Computed values

1. P21/c Ba3As14(010) on P42/mmc PtS(101): r2SCAN+rVV10 with HSE06 band edges barrier height for holes going from Ba$_{3}$As$_{14}$ to PtS 0.10 eV, barrier height for electrons going from PtS to Ba$_{3}$As$_{14}$ 0.29 eV
2. monoclinic GaZnLi$_{3}$ in P2$_{1}$/m: r2SCAN wavelength of the dip in R(λ) 600 nm, dip reflectance 41 %
3. rhombohedral CrNa$_{2}$KBr$_{6}$ in R3: r2SCAN+U+rVV10 electron mass m* in the basal (ab) plane 12 m_e, m$_{e}$*[001] 12 m_e
4. RhIn2 in P4/mmm: PET-OMat-S (machine-learned potential) bulk modulus 85 GPa
5. D019 Co$_{3}$Mo, ε$_{biax}$ = +1% in the (0001) plane: PET-OMat-S (machine-learned potential) strain energy per atom 3.249 meV atom⁻¹, mean in-plane stress (negative in compression) 4.525 GPa
6. rhombohedral Bi$_{2}$Sn$_{4}$P in R-3m, neutral V$_\text{Sn}$ (3-fold site), 28-atom host supercell: r2SCAN D(E) averaged from about 0.4 eV below to about 0.4 eV above E$_{F}$ 0.458 states/eV per atom
7. trigonal ordered Si$_{0.5}$Ge$_{0.5}$ in P3m1, 6 GPa: HSE06 calculated bandgap energy 0.94 eV [expt.: Si0.5Ge0.5 (alloy, amorphous): optical gap 1.45 eV (film, hydrogenated a-Si,Ge:H, about 50 at.% Ge, glow discharge, Tauc plot)]
8. PbCl4 in C2/c, at 3 GPa: rVV10 frequency of the lowest Γ-point optical mode (negative values denote imaginary frequencies) 38.09 cm-1
9. rhombohedral PrCsS$_{2}$ in R-3m, absolute temperature 300 K: r2SCAN+rVV10 lattice thermal conductivity along the a axis 3.7 W/m·K, κ$_{ph}$ ∥ b 3.7 W/m·K, lattice thermal conductivity κ$_{l}$ in the c direction 2.6 W/m·K
10. rhombohedral strontium carbonate in R3m, +2% axial strain along [1-100] at fixed cross-section: r2SCAN+D3(BJ)-ATM calculated bandgap energy 5.15 eV
11. Ba4Zn3In in I4/mmm: r2SCAN 400–700 nm absorption cross section per volume of a sphere in water in the small-particle limit 36 μm²/μm³, 700–1350 nm absorption cross section per volume of a sphere in water in the small-particle limit 7.5 μm²/μm³
12. rhombohedral potassium magnesium carbonate in R-3m: rev-vdW-DF2 ΔH$_{f}$ -2.03 eV per atom